formula & space group & case & method & remark & result \\
\hline
elpasolite-type AgKCs2F6 & - & - & OFR2 & doubtful: a missing or small moment may come from starting with too little spin, or none & computed E_g 0.00 eV \\
C24H40N2Si2 & P-1 & - & r2SCAN+rVV10 shifted to the HSE06 gap & - & n at 589 nm along the indicatrix axis 22° from the crystallographic c axis 1.57; real part of the refractive index at 589 nm with the electric field 9° off the a axis 1.74; RI at 589 nm (vibration direction 43° from b) 1.83 \\
monoclinic C10H16N4O5 & #15 & - & r2SCAN+rVV10 & - & energy above the convex hull 143 meV atom⁻¹; atomisation energy per atom 4.66 eV per atom; ρ_calc 1.46 g/cm^3 \\
trigonal Sr3Sb2 & #164 & - & r2SCAN+rVV10 & - & average volume of strontium atoms by Bader partitioning 22.9 Å3; average volume of antimony atoms by Bader partitioning 61.0 Å3 \\
Fm-3m Al (100)/Fm-3m YSb (100) & - & - & r2SCAN+rVV10 & - & work of separation W_sep 1.13 J/m2; shortest distance across the interface 2.95 angstrom; work function of the film minus that of the substrate 0.208 eV \\
polar orthorhombic HfO2 & #29 & K_{i} center & hybrid DFT (HSE06) & further charges may be stable & luminescence band width at room temperature for capture of a hole by the defect with charge 0 0.72 eV \\
Ba3Pt2Bi3 & Cmcm & - & r2SCAN+rVV10 & - & unscreened Drude plasma frequency ħω_p 2.41 eV; smallest eigenvalue of the unscreened plasma frequency tensor 2.02 eV; lowest plasmon energy ħω_pl 11.14 eV; solar absorptivity of the opaque material 58 %; visible light transmittance of a 10 nm film 34 %; spectral extent of optical hyperbolicity 0.00 eV \\
LaCeO2Se & P3m1 & - & DFT (r2SCAN) & - & magnetic moment on the cerium atom 0.91 μ_B \\